First-principles data

crystal  space group  case  method  remark  result
UFe2Si2  I4/mmm  +1.5% biaxial strain in the (001) plane  SevenNet-l3i5 (machine-learned potential)  without LO-TO splitting  maximum zone-center phonon frequency (no LO-TO splitting) 418 cm^-1
charge-disproportionated CaFeO₃  -  -  HSE06 hybrid DFT  -  electron effective mass 0.51 m_e